Simulation summary

At the r2SCAN+rVV10 level, NaAs₂F₇ in #44 shows a magnetic moment of 0.00 μB/formula unit.
According to HSE06 hybrid DFT, BaEuCu2Ga4 in Amm2 (remark: another spin order may be lower) has a magnetic moment of 7.05 μB/formula unit.
According to r2SCAN meta-GGA, NpBe2Si2 in C2/m (remark: the magnetic order is undecided) has a magnetic moment of 0.00 μB/formula unit.
According to HSE06 hybrid DFT, beta-zirconium nitride chloride has a magnetic moment of 0.00 μB/formula unit.
At the HSE06+D3 level, AlAuS₃ in #51 shows a magnetic moment of 0.00 μB/formula unit.
At the r2SCAN+rVV10 level, orthorhombic lithium indium sulfide shows a magnetic moment of 0.00 μB/formula unit.
At the r2SCAN meta-GGA level, Y3FeC4 in Immm shows a magnetic moment of 0.00 μB/formula unit.
According to GGA-PBEsol, Ni₂Co₂RhNb in #44 (remark: another spin order may be lower) has a magnetic moment of 3.16 μB/formula unit.
According to HSE06+D3, AlS (aluminum monosulfide) in #166 has a magnetic moment of 0.00 μB/formula unit.
At the r2SCAN meta-GGA level, Sn₄CdLi₈Te₃S₁₀ in #5 shows a magnetic moment of 0.00 μB/formula unit.
At the r2SCAN+rVV10 level, MgK₄Cl₆ in #229 shows a magnetic moment of 0.00 μB/formula unit.
According to GGA-PBEsol, RbNaRuF6 in P312 (remark: another spin order may be lower) has a magnetic moment of 2.00 μB/formula unit.